Simulation summary

## S3TeZn4 (Cm), pressure: 2 GPa
HSE06@PBE results
calculated band gap: 1.8 eV

## LiZnP (lithium zinc phosphide) (P6_3mc)
r2SCAN+rVV10, for one domain at 0 K results
size of the longitudinal piezoelectric coefficient d along c: 3.4 pC/N